Computed values

With r2SCAN meta-GGA, we obtain for KNaNpO$_{3}$ (potassium sodium neptunium oxide) (P2$_{1}$/m) a net moment of 0.50 μB per atom.

With r2SCAN meta-GGA, we obtain for SrCu$_{3}$O$_{4}$ (strontium copper oxide) (P4/mmm) a net moment of 0.00 μB per atom.

Calculations on Sr$_{3}$CaO$_{4}$ (strontium calcium oxide) (Pm-3m) with r2SCAN meta-GGA yield a net moment of 0.00 μB per atom.

Calculations on Sc$_{2}$RuGa$_{3}$ intermetallic (P6$_{3}$/mmc) with r2SCAN meta-GGA yield a net moment of 0.08 μB per atom.